| crystal | space group | functional | result |
|---|---|---|---|
| Y2BiO5 | P21/c | r2SCAN | Fermi-level DOS projected onto Y 4d orbitals (per eV per Y atom) 0.005; Fermi-level DOS projected onto Bi 6s orbitals (per eV per Bi atom) 0.098; Fermi-level DOS projected onto Bi 6p orbitals (per eV per Bi atom) 0.027; Fermi-level DOS projected onto O 2p orbitals (per eV per O atom) 0.070 |
| Fe2Co | I4/mmm | r2SCAN | spectral width of the hyperbolic regime 0.00 eV; average imaginary part of the interband relative permittivity (800–2500 nm) 20 |